1. ordered KInS₁.₅Te₀.₅ (#5), biaxially strained by -1% in the (010) plane: DFT (PBEsol) cell volume per atom 30.8 A^3/atom
2. Cs₂CuNbS₄ (#70): r²SCAN+rVV10 mean Bader effective charge Q_B of Cs 0.83 e, mean Bader effective charge Q_B of Cu 0.46 e, mean Bader effective charge Q_B of Nb 1.86 e, mean Bader effective charge Q_B of S -1.00 e
3. 3R-AgScO₂, silver on the scandium site: r²SCAN with HSE06 band edges FWHM at room temperature of the luminescence from hole capture by a centre of charge -2 0.55 eV
4. KGdGeS₄ (#4), for T = 300 K: r²SCAN+rVV10 heat-carrier mean free path (median) 18 nm, median speed of heat-carrying phonons 2.1 km/s, median τ_ph (heat carriers) 7.7 ps
5. Sr₂MnS₂F₂ (#115): DFT (r2SCAN) energy above hull (E_hull) 22 meV/atom, cohesive energy 4.89 eV/atom, density 4.03 g/cm³
6. Cs₃Ho₃NpS₈ (#166): r²SCAN+rVV10 (remark: 4f levels left out) energy above hull (E_hull) 0.0 meV/atom, density 5.11 g/cm³, net magnetisation without the 4f contribution 3 μB per formula unit
7. SrBiO₂Br (#63): DFT (r2SCAN) formation energy from the elements -2.14 eV/atom
8. Na₂SrGeI₆ (#146): r²SCAN+rVV10 cell volume per atom 38.4 A^3/atom
9. RbCuMgS₂ (#67): r²SCAN+SOC bandgap (r2SCAN, SOC included) 2.52 eV
10. manganese(II) arsenate(104̄) surface (#14), top layer half a plane of O, then half a plane of O and O: r²SCAN+U site-projected magnetic moment of the outermost Mn atoms 4.13 Bohr magnetons
11. NaIBr (#12): r²SCAN+rVV10 energy above hull (E_hull) 71 meV/atom, cohesive energy 2.48 eV/atom, density 3.86 g/cm³, formation energy with SOC -1.125 eV/atom
12. ZrWNbC3 (P3m1): mBEEF cell volume per atom 11.2 A^3/atom
13. Ti₃O(101̄1) on top of Ru(101̄1): r²SCAN+rVV10 separation work 5.55 J m-2, closest atomic contact across the interface 2.32 Å, contact potential difference (CPD) -1.55 eV
14. Ni2Pd (I41/amd), (001) surface: DFT (r2SCAN) surface energy σ 1.83 J m-2
15. MgBeTe₂ (#26): r²SCAN+rVV10 density 4.34 g/cm³, energy above the convex hull of competing phases 55 meV/atom, cohesive energy 3.37 eV/atom
16. PtPd3 (R-3m): EAM (force field) cell volume per atom 14.7 A^3/atom